Calculated properties

compound & space group & theory & remark & spin-spiral wavelength λ [Å] & spin-spiral turn angle between the closest neighbors that turn, measured from collinear alignment [deg] & magnitude of the spin-spiral wave vector q [° per nm] \\
\hline
Ag2Mn2Fe(PO4)3 & C2 & r²SCAN+U & with a gain too small to trust & 12 & 22 & 306 \\